Calculated properties

Compound & Symmetry & System & Functional & Remark & Result \\
\hline
monoclinic Sr-Ca-Pd-Ga compound SrCaPd$_{2}$Ga & C2, No. 5 & 1 + 1 superlattice & DFT-PBEsol & - & electronic DOS in a window of about ±0.4 eV centered on the Fermi energy 0.470 states/eV per atom \\
monoclinic cobalt nickel silicide CoNi$_{5}$Si$_{3}$ & P2$_{1}$/m, No. 11 & - & DFT (r2SCAN) & - & total magnetic moment per atom 0.00 μ_B/atom \\
rhombohedral CdGa$_{4}$P$_{4}$Se & R3m, No. 160 & +3.6% shear strain between [1-100] and [11-20] & CHGNet 0.3.0+D3(BJ) (machine-learned potential) & - & energy relative to the unstrained structure 1.126 meV/atom; τ 0.447 GPa \\
CrSi on InP(001) & - & - & r²SCAN with HSE06 band edges & this method failed a lab check: a barrier's change between two contacts on one III–V crystal; this method failed a lab check: a barrier's change between two nitrides or other such compounds on Si or Ge & Φ$_{Bn}$ 0.309 eV; Φ$_{Bp}$ 1.03 eV \\